First-principles data

Within PBEsol, orthorhombic GeC2O6 (space group C222) is found to have a volume of the unit cell of 188.9 Å³ and a number of atoms in the cell of 18.
Within r2SCAN, cubic GeV4Se4S4 (space group F-43m) is found to have a unit cell volume of 1015 Å³, a number of atoms in the cell of 52 and a volume per atom of 19.52 Å³.
Within HSEsol, tetragonal IrLaMgGe2 (space group I-4m2) is found to have a cell volume of 190.6 Å³ and a number of formula units Z of 2.
orthorhombic TiPTe (space group Immm) was studied in PBEsol, where its unit cell volume (12 atoms) equals 218.2 Å³.